First-principles data

With DFT-r2SCAN, we obtain for VHf2NbO8 (Cmm2, No. 35) a volume of the unit cell of 282.2 Å³ and a number of atoms in the cell of 24.
Calculations on Mg2ZnN2 (P-4m2) with DFT-r2SCAN yield a cell volume V of 63.15 Å³ and a number of formula units Z of 1.
With SevenNet-l3i5 (machine-learned potential), we obtain for GdSnAl3 (I4mm, No. 107) a conventional cell volume of 220.6 Å³, a number of formula units Z of 2 and a volume per atom of 22.06 Å³.
Calculations on SrVP2 (I4/mmm, No. 139) with PET-OMat-S (machine-learned potential) yield a unit cell volume (Z = 4) of 316.3 Å³.
With PET-OMat-S (machine-learned potential), we obtain for Heusler Co2MnGa a unit-cell volume of 184.3 Å³ and a number of formula units Z of 4.
Calculations on Ca2PbZrO6 (Fm-3m, No. 225) with MACE-MPA-0 (machine-learned potential) yield a cell volume V (Z = 4) of 596.1 Å³.
Calculations on hexagonal Mn3Sn (P63/mmc) with SevenNet-0 (machine-learned potential) yield a volume of the conventional unit cell (8 atoms) of 114.8 Å³.
Calculations on CrMoMn2Rh12 (I4/mmm, No. 139) with DFT-PBEsol yield a unit cell volume of 426.5 Å³, a number of atoms in the cell of 32 and a volume per atom of 13.33 Å³.
Calculations on La4Cd2Zn2SbP3O4 (Fmm2) with DFT-PBEsol yield a unit cell volume (Z = 4) of 1228 Å³ and a volume per atom of 19.18 Å³.
Calculations on NaBaCdAs2 (Pmmm, No. 47) with DFT-HSE06 yield a cell volume V (10 atoms) of 267.7 Å³ and a volume per atom of 26.77 Å³.
Calculations on ordered Ge0.375Si0.625 (Cm, No. 8) with PET-OMat-S (machine-learned potential) yield a unit-cell volume of 344.6 Å³, a number of atoms in the cell of 16 and a volume per atom of 21.53 Å³.
With DFT-PBEsol, we obtain for MnRhBi (F-43m) a volume of the conventional unit cell of 234.5 Å³ and a number of formula units Z of 4.
With r²SCAN+D4, we obtain for GePH4Cl3 (R3m, No. 160) a volume of the conventional unit cell (hexagonal axes) of 496.3 Å³ and a number of atoms in the cell of 27.
Calculations on V7Si (I4/mmm, No. 139) with DFT-r2SCAN yield a unit cell volume of 209.8 Å³ and a number of atoms in the cell of 16.
Calculations on TaH3As2O9 (C2, No. 5) with DFT-r2SCAN yield a unit-cell volume (Z = 4) of 687.0 Å³.
With DFT-r2SCAN, we obtain for CsSe2IO8 (C2/m, No. 12) a unit cell volume of 436.3 Å³ and a number of formula units Z of 2.
Calculations on HgIn4As4O (R3m, No. 160) with DFT-HSE06 yield a unit-cell volume (hexagonal axes, Z = 3) of 794.0 Å³.
With DFT-HSE06, we obtain for CoCu2Sn2 (P-6m2, No. 187) a conventional cell volume of 80.45 Å³ and a number of formula units Z of 1.
Calculations on ordered Sn0.5Ge0.5 (Pmma, No. 51) with GFN1-xTB (tight binding) yield a unit cell volume of 113.2 Å³ and a number of atoms in the cell of 4.
Calculations on LiAl3 (Cmmm, No. 65) with DFT-HSE06 yield a volume of the conventional unit cell (8 atoms) of 130.9 Å³.
Calculations on Zr2TaAlB8 (P6/mmm, No. 191) with DFT-r2SCAN yield a unit cell volume (Z = 1) of 114.5 Å³.
Calculations on Nb4W2Mo3 (P-3m1, No. 164) with MACE-MPA-0 (machine-learned potential) yield a cell volume (9 atoms) of 151.4 Å³ and a volume per atom of 16.82 Å³.
Calculations on FeCoNi2 (F-43m, No. 216) with PET-OMat-S (machine-learned potential) yield a unit cell volume (Z = 4) of 178.4 Å³.
Calculations on Au4CuGa (Cmmm, No. 65) with DFT-PBEsol yield a unit cell volume of 188.9 Å³ and a number of atoms in the cell of 12.